At the r²SCAN+U and HSE06 level, VYF₆ (space group Fm3̄m) (remark: has imaginary modes) shows a clamped-ion dielectric permittivity ε(∞) of 2.02, a lattice contribution to the permittivity ε_latt of 3.42, a real part of the refractive index of 1.42, an optical birefringence of 0.000, a R (below E_g) of 0.030 and an optical polarizability of 8.39 Å³ per formula unit.
At the r²SCAN level, Al₄ZnCa₃O₁₀ (space group Pca2₁) shows a clamped-ion dielectric permittivity ε(∞) of 2.95, a lattice contribution to the permittivity ε_latt of 6.40, a real part of the refractive index of 1.72, an optical birefringence of 0.006, a R (below E_g) of 0.070 and an optical polarizability of 21.5 Å³ per formula unit.
According to HSE, SnZr₃O₈ (space group P4̄3m) has a clamped-ion dielectric permittivity ε(∞) of 4.68, a real part of the refractive index of 2.16, an optical birefringence of 0.000, a R (below E_g) of 0.135 and an optical polarizability of 17.7 Å³ per formula unit.
According to r²SCAN, ThSO₆H₂ (space group Pnma) has a clamped-ion dielectric permittivity ε(∞) of 2.83, a lattice contribution to the permittivity ε_latt of 6.13, a real part of the refractive index of 1.68, an optical birefringence of 0.029, a R (below E_g) of 0.065 and an optical polarizability of 11.5 Å³ per formula unit.
According to r²SCAN, AlNaP₂S₆ (space group Fdd2) has a clamped-ion dielectric permittivity ε(∞) of 4.25, a lattice contribution to the permittivity ε_latt of 2.73, a real part of the refractive index of 2.06, an optical birefringence of 0.309, a R (below E_g) of 0.120 and an optical polarizability of 29.2 Å³ per formula unit.
At the HSE level, Cr₂ZnBaO₈ (space group R3̄) shows a clamped-ion dielectric permittivity ε(∞) of 3.71, a real part of the refractive index of 1.93, an optical birefringence of 0.066, a R (below E_g) of 0.100 and an optical polarizability of 18.1 Å³ per formula unit.